Calculated properties

Compound, Space group, Case, Method, Remark, Result
ZrTiCo₂Ir₂Zn₂, "P4̄m2, no. 115", -, DFT (r2SCAN), -, "unsigned on-site spin magnetic moment (Co, w/ SOC) 1.24 μB"
MgBe₂Te₃, "Cc, no. 9", "Al at the Be position (AlBe), Wyckoff site 4a, x = 0.5, y = 0.24, z = 0.99", r2SCAN+rVV10 with HSE06 band edges, -, N_unpaired (q = +1) 0.00; N_unpaired (q = 0) 1; N_unpaired (q = -1) 0.00
ZnMnCr₄Se₈, "F4̄3m, no. 216", at T = 600 K, DFT (r2SCAN), -, 100 × F_cubic/F_harmonic at classical thermal displacements 24; Γ_4ph as a percentage of Γ_total for heat-carrying phonons 9; wave-like tunneling share of κL in percent 5
Ag₂CdGeTe₂Se₂, "C2, no. 5", "antisite Se on the Te sublattice (SeTe), Δμ at the growth limit of lowest defect ΔHf", r2SCAN+rVV10 with HSE06 band edges, -, ΔEf(q = 0) with the Fermi energy at the VBM 0.11 eV
delafossite CuScO2, R-3m, N on O's site, r2SCAN with HSE06 band edges, further charges may be stable, (0/-) thermodynamic transition level above the valence band edge 0.74 eV; (0/-) thermodynamic transition level below the conduction band edge 2.85 eV
Ta₅B₆, "Cmmm, no. 65", "(001)-oriented surface, Ta₃B₂-terminated, with Ta₂B₄ beneath", DFT (r2SCAN), -, work function 4.41 eV
stannous metaphosphate, "P2₁/c, no. 14", -, r2SCAN+rVV10, -, atomic volume 14.4 Å³/atom
beta-zirconium nitride bromide, -, "H interstitial (Hᵢ), Δμ at the growth limit of lowest defect ΔHf", r2SCAN+rVV10 with HSE06 band edges, -, ΔEf(q = +1) with the Fermi energy at the VBM -0.18 eV; ΔEf(q = -1) with the Fermi energy at the VBM 3.35 eV
C₁₁H₁₀AuCl₄N, "P1̄, no. 2", -, r2SCAN+rVV10, -, average electron effective mass 0.96 m₀
MgS₂, "Pa3̄, no. 205", "(001)-oriented surface, thickness t = 6.1 Å", LAK, doubtful: it includes the strain energy of another functional's geometry, specific surface energy 0.43 J m-2
lanthanum monophosphide, "P6₃/mmc, no. 194", -, "AMSET without the carriers' screening of phonons (r2SCAN's bands fitted to HSE06's, with spin-orbit coupling)", -, "electron mobility at 900 K (AMSET) 37 cm²/(V s); maximum n-type power factor at 900 K (AMSET) 19.0 μW/(cm K²); AMSET thermopower at n = 10¹⁹ cm⁻³ and T = 900 K -143 uV/K; maximum n-type thermoelectric figure of merit at 900 K for an assumed κL 0.67; μe (AMSET, 900 K, second-best axis) 49 cm²/(V s); intrinsic electron–polar-phonon scattering rate at 900 K 130.0 per ps"
CaPd₈Ga₄, "I4/mmm, no. 139", -, DFT (r2SCAN), -, absolute value of eQV_zz/h at the gallium nucleus 25.8 MHz; maximum gallium nuclear quadrupole resonance (NQR) frequency 12.9 MHz